Task: estimate the r2SCAN+U+rVV10 result for Fe2I5Br (space group P1).
Answer: mean Bader basin volume (Fe) 14.1 Å³, mean Bader basin volume (I) 47.2 Å³ and mean Bader basin volume (Br) 41.2 Å³

Task: estimate the r2SCAN result for intermetallic LaCr2Al20 (space group Fd-3m).
Answer: mean Bader basin volume (La) 21.3 Å³, mean Bader basin volume (Cr) 18.4 Å³ and mean Bader basin volume (Al) 15.9 Å³

Q: What does r2SCAN give for intermetallic YScNi2 (space group P4/mmm)?
A: The mean Bader basin volume (Y) is 15.5 Å³, the mean Bader basin volume (Sc) is 11.0 Å³ and the mean Bader basin volume (Ni) is 21.3 Å³.

Task: estimate the r2SCAN result for CaIrSiO6 (space group P-31c).
Answer: mean Bader basin volume (Ca) 12.1 Å³, mean Bader basin volume (Ir) 10.9 Å³, mean Bader basin volume (Si) 2.5 Å³ and mean Bader basin volume (O) 13.3 Å³

Q: What does r2SCAN+rVV10 give for Ba8Sb3PI4 (space group R-3m)?
A: The mean Bader basin volume (Ba) is 31.2 Å³, the mean Bader basin volume (Sb) is 58.6 Å³, the mean Bader basin volume (P) is 47.8 Å³ and the mean Bader basin volume (I) is 57.5 Å³.

Task: estimate the r2SCAN result for intermetallic Ta2Ru3In (space group P4/mmm).
Answer: mean Bader basin volume (Ta) 13.1 Å³, mean Bader basin volume (Ru) 18.0 Å³ and mean Bader basin volume (In) 15.7 Å³

Task: estimate the r2SCAN+rVV10 result for Na2PbHfCl8 (sodium lead hafnium chloride) (space group P2/m).
Answer: mean Bader basin volume (Na) 9.3 Å³, mean Bader basin volume (Pb) 24.8 Å³, mean Bader basin volume (Hf) 11.5 Å³ and mean Bader basin volume (Cl) 33.4 Å³

Task: estimate the r2SCAN result for intermetallic Cu2Au4Zn (space group I4/mmm).
Answer: mean Bader basin volume (Cu) 10.9 Å³, mean Bader basin volume (Au) 20.3 Å³ and mean Bader basin volume (Zn) 11.2 Å³

Q: What does r2SCAN give for Ag2FeGeS4 (space group I-4)?
A: The mean Bader basin volume (Ag) is 21.7 Å³, the mean Bader basin volume (Fe) is 13.1 Å³, the mean Bader basin volume (Ge) is 13.4 Å³ and the mean Bader basin volume (S) is 25.4 Å³.

Task: estimate the r2SCAN+rVV10 result for EuGa2Te4 (europium gallium telluride) (space group Cccm).
Answer: mean Bader basin volume (Eu) 22.7 Å³, mean Bader basin volume (Ga) 16.6 Å³ and mean Bader basin volume (Te) 41.2 Å³

Q: What does r2SCAN give for AgPtIrO6 (silver platinum iridium oxide) (space group P-31c)?
A: The mean Bader basin volume (Ag) is 15.6 Å³, the mean Bader basin volume (Pt) is 12.3 Å³, the mean Bader basin volume (Ir) is 11.0 Å³ and the mean Bader basin volume (O) is 11.6 Å³.

Task: estimate the r2SCAN result for NaNbSe2 (sodium niobium selenide) (space group P6_3/mmc).
Answer: mean Bader basin volume (Na) 9.1 Å³, mean Bader basin volume (Nb) 15.1 Å³ and mean Bader basin volume (Se) 28.8 Å³

Task: estimate the r2SCAN result for TiW2 (space group I4/mmm).
Answer: mean Bader basin volume (Ti) 10.0 Å³ and mean Bader basin volume (W) 18.9 Å³

Task: estimate the r2SCAN+U result for Na3Cr3GeO8 (space group R-3m).
Answer: mean Bader basin volume (Na) 7.8 Å³, mean Bader basin volume (Cr) 7.9 Å³, mean Bader basin volume (Ge) 6.2 Å³ and mean Bader basin volume (O) 13.5 Å³

Task: estimate the r2SCAN result for La8Co2Ir (space group C2/m).
Answer: mean Bader basin volume (La) 32.7 Å³, mean Bader basin volume (Co) 26.3 Å³ and mean Bader basin volume (Ir) 32.6 Å³

Q: What does r2SCAN give for Co3GeSi2 (space group P6/mmm)?
A: The mean Bader basin volume (Co) is 11.3 Å³, the mean Bader basin volume (Ge) is 16.3 Å³ and the mean Bader basin volume (Si) is 12.6 Å³.

Task: estimate the r2SCAN+U result for Ba3CaU2O9 (barium calcium uranium oxide) (space group P-3m1).
Answer: mean Bader basin volume (Ba) 25.0 Å³, mean Bader basin volume (Ca) 10.9 Å³, mean Bader basin volume (U) 14.8 Å³ and mean Bader basin volume (O) 15.2 Å³

Task: estimate the r2SCAN result for Sr2PdGa4Ge3 (strontium palladium gallium germanide) (space group P-4m2).
Answer: mean Bader basin volume (Sr) 19.3 Å³, mean Bader basin volume (Pd) 23.7 Å³, mean Bader basin volume (Ga) 18.9 Å³ and mean Bader basin volume (Ge) 24.4 Å³

Task: estimate the r2SCAN result for CaLaPdGe2 (calcium lanthanum palladium germanide) (space group C2/m).
Answer: mean Bader basin volume (Ca) 14.0 Å³, mean Bader basin volume (La) 24.1 Å³, mean Bader basin volume (Pd) 24.3 Å³ and mean Bader basin volume (Ge) 26.4 Å³

Task: estimate the r2SCAN result for TiNbCu2Ge4 (titanium niobium copper germanide) (space group P4mm).
Answer: mean Bader basin volume (Ti) 10.5 Å³, mean Bader basin volume (Nb) 14.6 Å³, mean Bader basin volume (Cu) 12.3 Å³ and mean Bader basin volume (Ge) 17.5 Å³

Task: estimate the r2SCAN result for PtAlTaO6 (platinum aluminum tantalum oxide) (space group P4_2nm).
Answer: mean Bader basin volume (Pt) 12.3 Å³, mean Bader basin volume (Al) 3.2 Å³, mean Bader basin volume (Ta) 8.9 Å³ and mean Bader basin volume (O) 11.7 Å³

Task: estimate the r2SCAN+rVV10 result for La2ScAs2 (space group P4/mbm).
Answer: mean Bader basin volume (La) 23.4 Å³, mean Bader basin volume (Sc) 20.8 Å³ and mean Bader basin volume (As) 30.7 Å³

Task: estimate the r2SCAN result for intermetallic Zr6MoRu5 (space group Cmmm).
Answer: mean Bader basin volume (Zr) 13.3 Å³, mean Bader basin volume (Mo) 20.6 Å³ and mean Bader basin volume (Ru) 21.8 Å³

Task: estimate the r2SCAN+rVV10 result for AgZn2Te3 (silver zinc telluride) (space group Cc).
Answer: mean Bader basin volume (Ag) 24.2 Å³, mean Bader basin volume (Zn) 16.9 Å³ and mean Bader basin volume (Te) 38.2 Å³

Task: estimate the r2SCAN+rVV10 result for ordered Cs0.75K0.25Cl (space group Cmmm).
Answer: mean Bader basin volume (Cs) 39.3 Å³, mean Bader basin volume (K) 23.4 Å³ and mean Bader basin volume (Cl) 39.9 Å³

Task: estimate the r2SCAN result for Cu2InSe2S (space group Cc).
Answer: mean Bader basin volume (Cu) 14.5 Å³, mean Bader basin volume (In) 19.9 Å³, mean Bader basin volume (Se) 28.3 Å³ and mean Bader basin volume (S) 25.8 Å³

Q: What does r2SCAN+U give for Na3TiP3O9N (space group P1)?
A: The mean Bader basin volume (Na) is 9.4 Å³, the mean Bader basin volume (Ti) is 8.0 Å³, the mean Bader basin volume (P) is 3.0 Å³, the mean Bader basin volume (O) is 17.2 Å³ and the mean Bader basin volume (N) is 15.0 Å³.

Task: estimate the r2SCAN result for Yb4Mg3H14 (ytterbium magnesium hydride) (space group P-62m).
Answer: mean Bader basin volume (Yb) 15.8 Å³, mean Bader basin volume (Mg) 5.5 Å³ and mean Bader basin volume (H) 9.8 Å³

Task: estimate the r2SCAN result for K2CuRhCl6 (potassium copper rhodium chloride) (space group Fm-3m).
Answer: mean Bader basin volume (K) 21.0 Å³, mean Bader basin volume (Cu) 11.0 Å³, mean Bader basin volume (Rh) 13.7 Å³ and mean Bader basin volume (Cl) 26.6 Å³

Task: estimate the r2SCAN result for intermetallic CaCuAl3 (space group Pnma).
Answer: mean Bader basin volume (Ca) 14.4 Å³, mean Bader basin volume (Cu) 26.3 Å³ and mean Bader basin volume (Al) 17.0 Å³

Q: What does r2SCAN give for intermetallic Ti4NbAl (space group Cmcm)?
A: The mean Bader basin volume (Ti) is 14.4 Å³, the mean Bader basin volume (Nb) is 25.3 Å³ and the mean Bader basin volume (Al) is 19.0 Å³.

Q: What does r2SCAN+rVV10 give for BaSiAs3 (space group P1)?
A: The mean Bader basin volume (Ba) is 28.8 Å³, the mean Bader basin volume (Si) is 13.1 Å³ and the mean Bader basin volume (As) is 31.8 Å³.